At the r²SCAN level, ZnAg2SiTe4 (space group I-4, #82) shows an electronic permittivity by r2SCAN of 9.25.
According to r²SCAN, Bi2FeSc6 (space group P-62m, #189) has an electrons per atom (filled shells, Sc 3d) of 1.9, a band centre from the Fermi level (filled shells, Sc 3d) of -1.41 eV, an electrons per atom (filled shells, Fe 3d) of 6.8, a band centre from the Fermi level (filled shells, Fe 3d) of -2.44 eV, an electrons per atom (filled shells, Bi 6s) of 1.7 and a band centre from the Fermi level (filled shells, Bi 6s) of -11.49 eV.
At the the relaxation of a second structure type (r2SCAN) level, CuGeTe2 (space group I-42d, #122) shows a calculated change of the functional's gap to the α-NaFeO2-type form of 0.00 eV and a change of volume to the α-NaFeO2-type form of -21.7 %.
According to r²SCAN, Ba2FeNi2N2 (space group Cmce) has a log moment slope with log volume of 0.82.
According to r2SCAN+rVV10, Fm-3m Al(111) on Pmmn Ag3Sn(100) has a work of separation of 1.60 J/m², a shortest distance across of 2.67 Å and a contact potential of -0.539 eV.
According to r²SCAN, SnIn3Ag4 (space group Pmm2, #25) has a shear modulus of 15.7 GPa, a Young's modulus of 43.5 GPa, a Poisson ratio of 0.39, a density of 8.71 g/cm³, a hydrostatic bulk modulus of 62.4 GPa and a universal anisotropy index of 1.6.
According to HSE06, ZnSnPbSe3 (space group P2_1/m, #11) has a calculated band gap of 1.28 eV.
At the r²SCAN level, Hf2Ni9As (space group P4/mmm) shows an interband ε2 (3 eV) of 19 and an interband ε2 (5 eV) of 8.8.
At the SevenNet-l3i5 (machine-learned potential) level, Co4PdCu (space group P-6) shows a volume of 11.8 Å³/atom.
According to r2SCAN+rVV10, CdCu2GeTe3Se (space group Cm, #8) (at a temperature of 300 K) has a median free path (heat carriers) of 110 nm, a median speed (heat carriers) of 1.9 km/s and a median lifetime (heat carriers) of 52 ps.
At the r²SCAN level, Zn4MgSr2Si3 (space group P-4m2, #115) shows an electrons per atom (filled shells, Zn 3d) of 10, a band centre from the Fermi level (filled shells, Zn 3d) of -7.69 eV, an electrons per atom (filled shells, Si 3p) of 4.1 and a band centre from the Fermi level (filled shells, Si 3p) of -2.76 eV.
At the GGA-PBEsol level, In6Rh4Sc3Zr3 (space group Amm2, #38) shows a density of states within about 0.4 eV of the Fermi level of 0.588 states/eV per atom.
At the r2SCAN+rVV10 with HSE06 band edges level, a substitutional Tb impurity at the Ag site in GaMgAgSe3 (space group Cm, #8) (optimal growth conditions for forming the defect) (remark: further charges may be stable) shows a formation energy with Fermi level at valence band top (charge +2) of 0.96 eV and a formation energy with Fermi level at valence band top (charge 0) of 3.07 eV.
At the r²SCAN level, RbO3 (space group P2_1/c, #14) shows a gap slope with pressure of -19.5 meV/GPa, a calculated gap slope with log volume of 0.36 eV, a calculated least direct gap slope with log volume of 0.14 eV, a log moment slope with log volume of 0.06 and a hydrostatic bulk modulus of 18.4 GPa.
At the HSE06+D3 level, CuC2N3 (space group Cmcm, #63) (-2% (001) biaxial strain) shows a calculated band gap of 3.76 eV.
According to r²SCAN, Bi3CuZr5 (space group P6_3/mcm, #193) has an electrons per atom (filled shells, Zr 4d) of 3.3, a band centre from the Fermi level (filled shells, Zr 4d) of -1.92 eV, an electrons per atom (filled shells, Cu 3d) of 9.6, a band centre from the Fermi level (filled shells, Cu 3d) of -3.37 eV, an electrons per atom (filled shells, Bi 6s) of 1.6 and a band centre from the Fermi level (filled shells, Bi 6s) of -11.85 eV.
According to r2SCAN+rVV10, FrCl4 (space group P1, #1) has a mean Bader basin volume (Fr) of 42.2 Å³ and a mean Bader basin volume (Cl) of 30.2 Å³.
According to r2SCAN+rVV10 shifted to the HSE06 gap, UPbBa2S6 (space group C2/m, #12) has a calculated onset above band gap of 0.61 eV, an onset of direct absorption at 10 per μm of 2.28 eV, a direct absorption at 589 nm of 0.29 per μm and an efficiency of an ideal solar cell 0.5 μm thick by direct absorption of 14.4 %.
According to r2SCAN+rVV10 shifted to the HSE06 gap, K5OBr2Cl (space group Immm, #71) has a refractive index at long wavelengths of 1.58, an electronic permittivity of 2.50, a refractive index at 589 nm of 1.61, a birefringence at long wavelengths of 0.013, a birefringence at 589 nm of 0.014 and an onset of direct absorption at 1 per μm of 3.16 eV.
At the B3LYP level, Ca3SeC3 (space group P-6m2) (-2.25% uniaxial strain along [0001]) shows a lowest optical phonon at the zone centre (negative if imaginary) of 82.47 cm⁻¹.
At the r2SCAN+SOC level, holes in the valence band of SnCaBa2S4 (space group P2/m, #10) shows a highest power factor over relaxation time (with a coefficient of at least 100 microvolt per K, 300 K) of 20 ×10¹⁰ W/(m K² s).
At the GGA-PBEsol level, the (10-10) facet of Cd2Pr (space group P6/mmm, #191) (8.8-Å-thick slab) shows a density of states within about 0.2 eV of the Fermi level of 2.870 states/eV per atom, a spin polarisation near the Fermi level of 67.20 % and a largest spin moment on one atom of 2.425 μB.
According to vdW-DF-cx, perovskite NiKF3 (space group Pm-3m, #221) has a formation energy of -2.25 eV/atom.
At the PBEsol+DMFT level, a neutral Ru-site vacancy in CoRuMoTi3 (space group P4mm, #99) (periodic cell with 24 atoms) shows a largest lasting moment of a d shell in the paramagnet of 0.360 μB and a largest instantaneous moment of a d shell of 1.760 μB.
According to r²SCAN, Hf3NbCo8 (space group R3m) has a lattice constant a of 4.853 Å and a lattice constant c of 23.75 Å.
At the r2SCAN+rVV10 level, the CaMnO3 (100)/Lu2WO6 (001) interface shows a work of separation of 1.86 J/m², a shortest distance across of 1.99 Å and an interface dipole of -0.68 eV.
According to r2SCAN+rVV10, USr2K3S6 (space group C2/m, #12) has a site moments (U) of 1.21 μB.
According to r2SCAN+rVV10, C6ON4 (space group P21/c) has a field gradient Vzz (O) of -23.1 ×10²¹ V/m², a field gradient's asymmetry (O) of 0.10, a quadrupole coupling size (O) of 14.3 MHz and a highest NQR line (O) of 4.27 MHz.
According to r2SCAN+rVV10 with HSE06 band edges, F on Te's site in InSiTe3 (space group C2/m) (site 8j at 0.24 0.17 0.74) has a transition level above valence band (+1/0) of 1.07 eV and a transition level below conduction band (+1/0) of 0.03 eV.
According to optPBE-vdW, Hg3Zr2Hf (space group I4/mmm, #139) (remark: doubtful: it includes the strain energy of another functional's geometry) has a formation energy of -0.05 eV/atom.
At the HSE06+SOC level, conduction-band electrons in LiYC2N4 (space group Pbcn, #60) shows a Seebeck coefficient at 900 K (doping 1e+18 per cm³) of -799 μV/K, a Seebeck coefficient at 900 K (doping 1e+19 per cm³) of -601 μV/K, a Seebeck coefficient at 900 K (doping 1e+20 per cm³) of -403 μV/K and a Seebeck coefficient at 900 K (doping 1e+21 per cm³) of -209 μV/K.
At the vdW-DF-cx level, Ag3AuLa2 (space group Pmm2, #25) (at a pressure of 3 GPa) shows a volume of 22.2 Å³/atom.